DFT results

Task: estimate the phonons at Γ and the response to a field (r²SCAN+rVV10) result for AgCuZnSiTe4 in I-4, tetragonal.
Answer: AMSET input static dielectric constant ε0 12.7 and polar phonon effective energy ħω_eff 23 meV

Task: estimate the HSE06 result for O interstitial at the TiGe2/Ge interface with TiGe2(010) ∥ Ge(001) (impurity sheet density 1.24×10¹⁴ cm⁻²) (remark: another sort of site lies lower; an idealized interface; the same calculation in r2SCAN failed its lab check).
Answer: Schottky barrier height change for electrons relative to the clean interface 0.10 eV

Task: estimate the r²SCAN result for Zr3Ir2PdZnAl2 in Amm2, orthorhombic.
Answer: resistivity × MFP, worst axis 42.6 ×10⁻¹⁶ Ω m²

Q: What does r²SCAN+rVV10 with HSE06 band edges give for O_Se in Ba2TeSe2 in I4/mmm, tetragonal (remark: further charges may be stable)?
A: The N_unpaired (q = +1) is 1 and the N_unpaired (q = 0) is 0.00.

Task: estimate the r²SCAN result for YZn3Ga in I4mm, tetragonal.
Answer: C11 162 GPa, C12 32.3 GPa, C13 65.1 GPa, C33 135 GPa, C44 52.8 GPa and C66 45.4 GPa

Q: What does r²SCAN with spin–orbit coupling give for Cr2NiPt9 in P4/mmm, tetragonal?
A: The m_orb(Cr) for M ∥ c is 0.090 μB, the m_orb(Ni) for M ∥ c is 0.014 μB, the Cr orbital moment for magnetization along the a axis is 0.094 μB and the Ni orbital moment for magnetization along the a axis is 0.009 μB.

Task: estimate the HSE06 result for YRuGa5 in P4/mmm.
Answer: elastic stiffness constant C33 169.4 GPa, elastic stiffness constant C44 63.67 GPa, Poisson's ratio from the Hill-averaged bulk and shear moduli 0.255, longitudinal sound velocity vl (polycrystalline) 4.911 km s⁻¹, polycrystalline transverse sound velocity 2.818 km s⁻¹ and θD from the mean sound velocity 355.1 K

Q: What does r²SCAN+rVV10 give for AgMnIn2Te4 in Fmm2, orthorhombic?
A: The DOS at EF with SOC is 0.25 per eV per atom.

Task: estimate the r²SCAN with spin–orbit coupling result for holes in STAS (Sr3Al3TaSi2O14).
Answer: maximum power factor divided by relaxation time at 300 K 14 ×10¹⁰ W/(m K² s), maximum power factor divided by relaxation time at 600 K 13 ×10¹⁰ W/(m K² s) and maximum power factor divided by relaxation time at 900 K 13 ×10¹⁰ W/(m K² s)

Q: What does r²SCAN give for BaMgPdZn2 in Imm2, orthorhombic?
A: The DOS at EF is 0.47 per eV per atom.

Q: What does HSE06 give for Cu2PdSe4 in Imma, orthorhombic?
A: The theoretical band gap is 0.00 eV.

Task: estimate the r²SCAN result for CaAgSeF in P4/nmm.
Answer: energy above the convex hull 21 meV/atom, crystal binding energy relative to isolated atoms 4.29 eV per atom and mass per unit volume 5.56 g/cm3